Simulation summary

Within SevenNet-0 (machine-learned potential), LiOsAs2O6 (No. 146) is found to have a unit cell volume (hexagonal axes) of 397.1 Å³ and a number of formula units Z of 3.
Mg5Zn3S6SeTe (No. 8) was studied in SevenNet-l3i5+D3(BJ) (machine-learned potential), where its unit cell volume equals 728.1 Å³ and its number of formula units Z equals 2.
US2Cl2 (No. 166) was studied in HSE06+D3(BJ), where its unit cell volume (hexagonal axes) equals 394.1 Å³ and its number of formula units Z equals 3.
Within SevenNet-0 (machine-learned potential), La6Co2Ni (P-31m) (remark: doubtful: it relaxed to a cell whose proportions differ from the given one's by over 8%) is found to have a unit cell volume (Z = 1) of 277.1 Å³.
KAgGe2H6 (No. 6) was studied in PET-OMat-S (machine-learned potential), where its unit cell volume (Z = 1) equals 188.2 Å³.
Zn2SnSiBi4 (No. 82) was studied in WC, where its unit cell volume equals 524.8 Å³ and its number of formula units Z equals 2.
Within LDA+U, Na2UI6 (No. 148) (remark: doubtful: the run may have ended in a false, metastable or unconverged electronic or spin state) is found to have a unit cell volume (hexagonal axes) of 983.7 Å³ and a number of formula units Z of 3.
Zr5As2Te4 (No. 12) was studied in r²SCAN+rVV10, where its unit cell volume (22 atoms) equals 544.9 Å³.
Within rev-vdW-DF2, Pb2GeBr6 (No. 162) is found to have a unit cell volume of 302.2 Å³ and a number of formula units Z of 1.
Within r2SCAN, Ca2IrCu (P4/mmm) is found to have a unit cell volume of 82.80 Å³ and a number of atoms in the cell of 4.
ScTiGe (No. 129) was studied in rSCAN, where its unit cell volume (Z = 2) equals 111.0 Å³ and its volume per atom equals 18.50 Å³.
W2RuNi (No. 123) was studied in PBEsol, where its unit cell volume equals 55.00 Å³ and its number of formula units Z equals 1.
CTe2 (Pbcn) was studied in HSE06+D3, where its unit cell volume equals 463.5 Å³, its number of formula units Z equals 4 and its volume per atom equals 38.62 Å³.
Within r²SCAN+rVV10, Rb2(OH)2·H2O (No. 8) is found to have a unit cell volume of 457.9 Å³ and a number of formula units Z of 4.
Within r2SCAN, NpRu2Zn (No. 123) is found to have a unit cell volume of 63.60 Å³ and a number of atoms in the cell of 4.
Within LDA, SiO2 (No. 15) is found to have a unit cell volume of 334.9 Å³, a number of atoms in the cell of 24 and a volume per atom of 13.95 Å³.
Within PBEsol, Fe2Co3Pd (P4mm) is found to have a unit cell volume of 69.48 Å³ and a number of formula units Z of 1.
SrWNiAs2 (No. 119) was studied in r2SCAN, where its unit cell volume equals 201.6 Å³, its number of atoms in the cell equals 10 and its volume per atom equals 20.16 Å³.
Within PBE, BaIr2Ga2 (No. 139) is found to have a unit cell volume (10 atoms) of 209.1 Å³.
In4AlAs2P3 (No. 44) was studied in PET-OMAD-S (machine-learned potential), where its unit cell volume equals 507.7 Å³, its number of formula units Z equals 2 and its volume per atom equals 25.38 Å³.
Within PET-OMat-S+D3(BJ) (machine-learned potential), ordered Sn0.5Ge0.5O2 (No. 65) is found to have a unit cell volume (12 atoms) of 131.8 Å³ and a volume per atom of 10.98 Å³.
CdZn5O6 (No. 8) was studied in PBEsol, where its unit cell volume equals 300.2 Å³ and its number of atoms in the cell equals 24.
Within r2SCAN, blue gold (AuIn2) is found to have a unit cell volume (12 atoms) of 283.8 Å³.
Within r2SCAN, Mg2Ta2O7 (No. 12) is found to have a unit cell volume (Z = 2) of 297.7 Å³ and a volume per atom of 13.53 Å³.